crystal & space group & system & method & remark & result \\
\hline
DyRu2Si2 & I4/mmm & dilute Te solute & r2SCAN & it replaces Si & solution energy E_sol at solute saturation 1.38 eV; misfit volume ΔV 8.6 Å³ per solute atom \\
AuIn2S3Cl & R-3m & - & r2SCAN & - & electron effective mass 0.12 m₀ \\